According to PET-OMAD-S (machine-learned potential), CsBe4As3 (P4/mmm) has a lowest q = 0 optical phonon frequency ν_opt (minus sign if imaginary) of 59.68 cm^-1, a mean coefficient of linear thermal expansion at T = 300 K of 21.01 ppm/°C, an α⊥c(300 K) of 12.24 ppm/°C, a c-axis coefficient of thermal expansion (CTE) at 300 K of 38.55 ppm/°C, a Grüneisen parameter at 300 K of 1.582 and a Cp at 300 K of 175.60 J/(mol K).
According to PET-OMAD-S (machine-learned potential), Hf2Ta2C3N (Pmmm) has a lowest q = 0 optical phonon frequency ν_opt (minus sign if imaginary) of 108.9 cm^-1, a mean coefficient of linear thermal expansion at T = 300 K of 5.924 ppm/°C, a Grüneisen parameter at 300 K of 1.722, a Cp at 300 K of 151.92 J/(mol K) and a 298.15 K entropy of 169.28 J/(mol K).
According to DFT (PBEsol), ScPdAs (F-43m) has a lowest q = 0 optical phonon frequency ν_opt (minus sign if imaginary) of 182.6 cm^-1, a mean coefficient of linear thermal expansion at T = 300 K of 9.798 ppm/°C, a Grüneisen parameter at 300 K of 1.690, a Cp at 300 K of 71.22 J/(mol K), a 298.15 K entropy of 95.97 J/(mol K) and a birefringence (ne − no) of 0.000.
According to r2SCAN meta-GGA, AgBiO3 (C2/m) has a lowest q = 0 optical phonon frequency ν_opt (minus sign if imaginary) of 64.82 cm^-1, a mean coefficient of linear thermal expansion at T = 300 K of 8.227 ppm/°C, a Grüneisen parameter at 300 K of 0.793, a Cp at 300 K of 105.50 J/(mol K) and a 298.15 K entropy of 138.75 J/(mol K).
At the PET-OMAD-S (machine-learned potential) level, CuAl3P2Se2 (P-4m2) shows a lowest q = 0 optical phonon frequency ν_opt (minus sign if imaginary) of 67.21 cm^-1, a mean coefficient of linear thermal expansion at T = 300 K of 5.375 ppm/°C, a Grüneisen parameter at 300 K of 0.711, a Cp at 300 K of 175.44 J/(mol K) and a 298.15 K entropy of 219.28 J/(mol K).
According to r2SCAN meta-GGA, WPt (Pmma) has a lowest q = 0 optical phonon frequency ν_opt (minus sign if imaginary) of 88.68 cm^-1, a mean coefficient of linear thermal expansion at T = 300 K of 6.248 ppm/°C, a Grüneisen parameter at 300 K of 2.287, a Cp at 300 K of 49.28 J/(mol K) and a 298.15 K entropy of 71.68 J/(mol K).
According to PET-OMAD-S (machine-learned potential), AgGaTe2 (P-4m2) has a lowest q = 0 optical phonon frequency ν_opt (minus sign if imaginary) of 41.54 cm^-1, a mean coefficient of linear thermal expansion at T = 300 K of 7.548 ppm/°C, a Grüneisen parameter at 300 K of 0.790, a Cp at 300 K of 97.24 J/(mol K) and a 298.15 K entropy of 178.16 J/(mol K). Measurements on AgGaTe2 (I-42d) find a linear thermal expansion coefficient of 4.2 10⁻⁶/K and a standard entropy of 186.8 J/(mol K) (298 K, EMF).
At the r2SCAN meta-GGA level, ordered Ga0.25In0.5Al0.25N (I-4) shows a lowest q = 0 optical phonon frequency ν_opt (minus sign if imaginary) of 147.3 cm^-1, a mean coefficient of linear thermal expansion at T = 300 K of 3.531 ppm/°C, a Grüneisen parameter at 300 K of 0.793, a Cp at 300 K of 35.88 J/(mol K) and a 298.15 K entropy of 34.64 J/(mol K).